Simulation summary

CdS$_3$Se$_2$Zn$_4$ (space group R3m)
functional: LDA
cell volume V (hexagonal axes): 636.6 Å³
number of formula units Z: 3
volume per atom: 21.22 Å³

Ag$_2$Sn$_2$Te$_3$ (space group P2$_1$/c)
functional: r2SCAN+rVV10
cell volume V (Z = 2): 405.3 Å³

BaAg2SiS4 (space group I222)
functional: HSE
remark: doubtful
cell volume V: 372.1 Å³
number of formula units Z: 2

rutile O$_2$Ti (space group P4$_2$/mnm)
functional: GGA-PBEsol
cell volume V (6 atoms): 61.98 Å³

AlCaHfLaO$_6$ (space group P2$_1$)
functional: r²SCAN
cell volume V (20 atoms): 238.6 Å³

EuMnOS (space group P6$_3$mc)
functional: r²SCAN
cell volume V (Z = 2): 150.6 Å³
volume per atom: 18.83 Å³

O$_5$Pb$_2$Te (space group C2/m)
functional: GGA-PBE
cell volume V: 603.5 Å³
number of formula units Z: 4

AlAsBN (space group Cm)
functional: rev-vdW-DF2
cell volume V: 222.3 Å³
number of atoms in the cell: 16

Fr$_2$GeHgTe$_4$ (space group I$\bar{4}$2m)
functional: r2SCAN+rVV10
cell volume V: 630.2 Å³
number of formula units Z: 2
volume per atom: 39.39 Å³

CGePbSi (space group I2$_1$2$_1$2$_1$)
functional: MACE-MPA-0 (machine-learned potential)
cell volume V: 307.9 Å³
number of atoms in the cell: 16

Zr2N2S (space group P63/mmc)
functional: r2SCAN+rVV10
cell volume V (10 atoms): 144.8 Å³
volume per atom: 14.48 Å³

AlB2-type B$_2$V
functional: r²SCAN
cell volume V (3 atoms): 23.25 Å³

S$_5$Te (space group C2)
functional: r2SCAN+rVV10
cell volume V: 310.9 Å³
number of formula units Z: 2
volume per atom: 25.91 Å³

CFe$_3$Mg (space group R$\bar{3}$m)
functional: r²SCAN
cell volume V (hexagonal axes): 178.2 Å³
number of atoms in the cell: 15

Ag$_2$Co$_2$In$_3$Sb$_3$ (space group P3m1)
functional: r2SCAN+SOC
cell volume V: 212.7 Å³
number of atoms in the cell: 10

CoCu$_3$Si$_9$Th$_7$ (space group P$\bar{6}$)
functional: r²SCAN
cell volume V (Z = 1): 416.2 Å³
volume per atom: 20.81 Å³

CaO
functional: HSE
cell volume V (8 atoms): 110.2 Å³

NSn$_4$ (space group Cmmm)
functional: GGA-PBEsol
cell volume V: 223.7 Å³
number of atoms in the cell: 10

MoTe$_4$W (space group P$\bar{6}$m2)
functional: PET-OMat-S+D3(BJ) (machine-learned potential)
cell volume V: 146.0 Å³
number of atoms in the cell: 6

AlN$_6$Sc$_5$ (space group Cmmm)
functional: PET-OMAD-S (machine-learned potential)
cell volume V (Z = 2): 257.6 Å³
volume per atom: 10.73 Å³

rock-salt CNb
functional: GGA-PBE
cell volume V (Z = 4): 89.79 Å³

Br$_6$HgPb$_2$ (space group C2/m)
functional: optB86b-vdW
cell volume V (18 atoms): 602.3 Å³

AlSb (space group P6$_3$/mmc)
functional: PET-OMat-S (machine-learned potential)
remark: doubtful: it relaxed to a cell whose proportions differ from the given one's by over 8%
cell volume V (4 atoms): 95.18 Å³
volume per atom: 23.80 Å³

HgI$_6$Pb$_2$ (space group P3m1)
functional: rev-vdW-DF2
cell volume V (9 atoms): 365.0 Å³